DFT results

InCs4Br5 (space group I4, tetragonal) by r²SCAN+rVV10 -> effective mass of holes in the a–b plane 26 mₑ, hole mass parallel to the c-axis 0.62 mₑ
Rb2InGaF6 (space group R-3) by r2SCAN -> effective mass of holes in the a–b plane 2.1 mₑ, hole mass parallel to the c-axis 2.4 mₑ
CdHg3S4 (space group I-42m, tetragonal) by r²SCAN+rVV10 -> effective mass of holes in the a–b plane 0.76 mₑ, hole mass parallel to the c-axis 0.76 mₑ
SrYGaS4 (space group P21/m) by r2SCAN -> b-axis hole effective mass 0.34 mₑ, m_h* (9° from c*) 3.4 mₑ, effective mass of holes at 9° to the a-axis 4.6 mₑ
C8H4N8Tl2 (space group C2/c, monoclinic) by r²SCAN+rVV10 -> m_h* (15° from c*) 3.0 mₑ, b-axis hole effective mass 3.9 mₑ, effective mass of holes at 15° to the a-axis 16 mₑ
MoFeMg2O6 (space group P1, triclinic) by r²SCAN+U -> effective hole mass 15° away from the [011] direction 5.4 mₑ, effective hole mass 15° away from the [110] direction 11 mₑ
PuAgCsCl6 (space group P-31c, trigonal) by r²SCAN+rVV10 -> effective mass of holes in the a–b plane 14 mₑ
VTiMg14O16 (space group P4/mmm, tetragonal) by r²SCAN+U -> hole mass parallel to the c-axis 12 mₑ
YNaF4 (space group P4/mmm, tetragonal) by r2SCAN -> effective mass of holes in the a–b plane 1.9 mₑ, hole mass parallel to the c-axis 20 mₑ
K6SnBr8 (space group R-3) by r²SCAN+rVV10 -> effective mass of holes in the a–b plane 16 mₑ, hole mass parallel to the c-axis 18 mₑ
Na2ZnGeO4 (space group Pc) by r2SCAN -> m_h at 3° to [001] 5.4 mₑ, b-axis hole effective mass 6.5 mₑ, hole effective mass at 3° from the a* axis 22 mₑ
ZrThSr2N4 (space group P2/m, monoclinic) by r2SCAN -> effective mass of holes in the a direction 0.24 mₑ, b-axis hole effective mass 0.56 mₑ, hole effective mass perpendicular to the ab plane 1.1 mₑ
Cs3La2PuS6 (space group C2/m) by r²SCAN+rVV10 -> effective mass of holes in the a direction 46 mₑ
RhAgSe2 (space group P6_3/mmc, hexagonal) by r2SCAN -> effective mass of holes in the a–b plane 2.7 mₑ, hole mass parallel to the c-axis 1.1 mₑ
SnSr2F8 (space group Cm, monoclinic) by r2SCAN -> effective mass of holes at 5° to the a-axis 4.4 mₑ, m_h* (5° from c*) 30 mₑ
AlHgIO6 (space group P-31c, trigonal) by r2SCAN -> effective mass of holes in the a–b plane 1.4 mₑ, hole mass parallel to the c-axis 0.78 mₑ
C15H8F3NO2 (space group Cc, monoclinic) by r²SCAN+rVV10 -> b-axis hole effective mass 2.2 mₑ, hole mass parallel to the c-axis 2.7 mₑ
Tl3K5O (space group Cmcm, orthorhombic) by r2SCAN -> hole mass parallel to the c-axis 0.25 mₑ, b-axis hole effective mass 3.9 mₑ, effective mass of holes in the a direction 21 mₑ
PuHgO4 (space group P2_1/c, monoclinic) by r2SCAN -> hole effective mass along [101] 1.4 mₑ, b-axis hole effective mass 7.2 mₑ, effective hole mass 8° away from the [10−1] direction 7.6 mₑ
GdBr2Cl (space group C2/m) by r²SCAN+rVV10 -> effective hole mass 4° away from the [101] direction 0.89 mₑ, hole effective mass along [10−1] 5.3 mₑ, b-axis hole effective mass 7.4 mₑ
Mg3O2H2F4 (space group Pnnm, orthorhombic) by r2SCAN -> b-axis hole effective mass 3.7 mₑ, effective mass of holes in the a direction 7.9 mₑ
InBaBrCl2 (space group P2_1/m, monoclinic) by r²SCAN+rVV10 -> hole effective mass at 2° from the a* axis 1.4 mₑ, b-axis hole effective mass 5.8 mₑ, m_h at 2° to [001] 7.9 mₑ
W2SmCsO8 (space group P-3m1, trigonal) by r2SCAN -> effective mass of holes in the a–b plane 5.5 mₑ, hole mass parallel to the c-axis 5.3 mₑ
1T-PtS2 by r²SCAN+rVV10 -> effective mass of holes in the a–b plane 0.81 mₑ, hole mass parallel to the c-axis 0.74 mₑ